Crystal	Symmetry	Theory	Fermi-level density of states [per eV per atom]
Sc12Ir3Br16	P-1	r2SCAN+rVV10	0.28
ScZr	Pmmn	r2SCAN	1.35
Y5SnGe2	I4/mcm	r2SCAN	0.65
La2Cu3Ga4Ge	P-4m2	r2SCAN	0.36
CsNaAu	I4/mmm	r2SCAN	0.35
BaAu3Ga	P4/nmm	r2SCAN	0.23
Zr6Ir2N	P21/c	r2SCAN	0.73
FeRhPd	I4mm	r2SCAN	0.57